DFT results

Calculations on the Mössbauer hyperfine parameters of 121Sb in Al1 In2 Sb3 in I-4m2 with r²SCAN+rVV10 yield a mean isomer shift against InSb of 0.81 mm/s.
With r²SCAN with HSE06 band edges, we obtain for a terbium vacancy (VTb) in Ag2 Er1 Se4 Tb1 in Cmm2 (at the allowed chemical potentials that minimize its formation energy) (remark: further charges may be stable) a formation energy with Fermi level in mid gap of 0.07 eV.
With r²SCAN+rVV10 with HSE06 band edges, we obtain for a CaF2(110)/Dy2O3(110) junction (remark: 4f levels left out) a valence offset (film less substrate) of -3.10 eV and a conduction offset (film less substrate) of 0.90 eV.
Calculations on Ag2 Mg1 Se4 Sn1 in I-4 with r²SCAN+rVV10 yield a field gradient Vzz (Mg) of -0.121 ×10²¹ V/m², a field gradient's asymmetry (Mg) of 0.00, a quadrupole coupling size (Mg) of 0.581 MHz, a highest NQR line (Mg) of 0.174 MHz, a field gradient Vzz (Sn) of -0.46 ×10²¹ V/m² and a field gradient's asymmetry (Sn) of 0.00.
Calculations on Pr(HCO2)3 in R3m with r²SCAN (remark: 4f levels left out) yield a gap slope with pressure of -13.9 meV/GPa, a calculated gap slope with log volume of 1.12 eV, a calculated least direct gap slope with log volume of 0.97 eV and a hydrostatic bulk modulus of 80.6 GPa.
Calculations on LaCrO3(100) with a Sr2Ta2O7(010) overlayer with r²SCAN+rVV10 yield a work of separation of 1.16 J/m², a shortest distance across of 2.37 Å and an interface dipole of -1.57 eV.
Calculations on C18H20N2S2 in P-1 with r²SCAN+rVV10 yield an energy above hull of 183 meV/atom, a cohesive energy of 4.80 eV/atom and a density of 1.41 g/cm³.
Calculations on Al3 Ga1 N4 in R-3m (uniaxial strain ∥ [1-100]: +1.5%, transverse dimensions constant) with PET-OMat-S (machine-learned potential) yield an energy relative to the unstrained cell of 3.245 meV/atom and a uniaxial stress, positive in tension of 7.830 GPa.
With r²SCAN, we obtain for EuSbO4 in P21/c a site moments (Eu) of 5.95 μB.
Calculations on Bi2O2S in Pnnm with r²SCAN + SOC (remark: The undoped crystal's own electrons and holes change the coefficient by 10 μV/K or more up to 10¹⁸ per cm³ at 900 K, and the second set's often at heavier doping and lower temperature too. Those values hang on the gap, and on giving electrons and holes the same relaxation time. r2SCAN usually makes a gap too narrow. HSE06 gives these bands a gap of 1.25 eV) yield a undoped conductivity over relaxation time (a, 600 K) of 0.0013 ×10¹⁸ per Ω m s, a undoped conductivity over relaxation time (a, 900 K) of 0.051 ×10¹⁸ per Ω m s, a undoped conductivity over relaxation time (b, 600 K) of 0.00048 ×10¹⁸ per Ω m s, a undoped conductivity over relaxation time (b, 900 K) of 0.018 ×10¹⁸ per Ω m s, a undoped conductivity over relaxation time (c, 600 K) of 0.0014 ×10¹⁸ per Ω m s and a undoped conductivity over relaxation time (c, 900 K) of 0.050 ×10¹⁸ per Ω m s.
Calculations on cubic CdSe(110) with a TaS2(0001) overlayer with r²SCAN+rVV10 (remark: this method failed a lab check: work of separation) yield a work of separation of 0.233 J/m².
With r²SCAN, we obtain for orthorhombic SmF3 (at T = 300 K) a frequency below which heat is carried (50%) of 61 cm-1 and a frequency below which heat is carried (90%) of 180 cm-1.
Calculations on Dy1 Ir2 Si2 in I4/mmm with r²SCAN yield a mean Bader charge (Dy) of 1.70 e, a mean Bader charge (Ir) of -1.63 e and a mean Bader charge (Si) of 0.78 e.
Calculations on a pair made of nitrogen incorporated on the oxygen sublattice and calcium incorporated on the lanthanum sublattice (NO–CaLa) in rhombohedral LaAlO3 with HSE06 (remark: Ca_La–N_O(+5) may not be converged) yield a net spin moment (charge +5) of 1 μB.
Calculations on Cr2 Se6 Ta1 Tl2 in C2/m with r²SCAN+rVV10 yield a magnetisation of 0.30 T and a spin polarisation at Fermi level of 100 %.
Calculations on non-crystalline (La2O3)0.471(MgO)0.426(SiO2)0.103 with r²SCAN+rVV10 (remark: a learned potential made the glass; this method failed its lab check; its conductivities tend to be low) yield a Allen-Feldman thermal conductivity at 300 K of 0.777 W/(m K) and a thermal diffusivity at 300 K of 0.355 mm²/s.
Calculations on the (11-20) surface of Sr2BiIrO6 in R-3 (ending in O over O and O) with r²SCAN yield an outer atoms move out from slab middle (O) of -0.51 Å.
Calculations on Nb5 V1 in C2/m with r²SCAN yield a resistivity times mean free path along worst axis of 12.2 ×10⁻¹⁶ Ω m².
Calculations on Er1 Na1 O8 S2 in P2_1/m with r²SCAN yield an elastic constant (C46) of 12.5 GPa.
Calculations on Ce1 O1 Sb1 Zn1 in P4/nmm with r²SCAN yield a quadrupole coupling size (Sb) of 46.1 MHz, a highest NQR line (Sb) of 13.8 MHz, a field gradient Vzz (O) of -0.24 ×10²¹ V/m², a field gradient's asymmetry (O) of 0.85, a quadrupole coupling size (O) of 0.148 MHz and a highest NQR line (O) of 0.040 MHz.
Calculations on Nb2 Pd3 Ru3 in Pmmm with r²SCAN yield a permittivity at 633 nm (ε1) of -0.65 and a permittivity at 633 nm (ε2) of 44.
Calculations on P-4m2 HgCdTe2(100) [zincblende (110)] on P-4m2 CdZnTe2(100) [zincblende (110)], fit 3 with r²SCAN+rVV10 with HSE06 band edges (remark: not checked against measurements) yield a valence offset (film less substrate) of 0.16 eV and a conduction offset (film less substrate) of -0.94 eV.
With r²SCAN, we obtain for Ca3 Si7 Sr2 in P-62m an interband ε2 (3 eV) of 16 and an interband ε2 (5 eV) of 8.2.
Calculations on Dy3 Tb6 Th1 Tm2 in C2/m with r²SCAN yield a nearest neighbours (Tb–Tb) of 3.53 Å, a nearest neighbours (Tb–Th) of 3.53 Å, a nearest neighbours (Dy–Dy) of 3.54 Å and a nearest neighbours (Tb–Tm) of 3.54 Å.